r2SCAN+rVV10 gives the (10-11) surface of AgInTeSe (R3m) (ending in Se over In and, on the other side, ending in Ag over Te) an averaged surface energy E_surf of 0.38 J m-2 and an average of the principal surface stresses (mean of both faces, tension positive) of 1.2 N/m.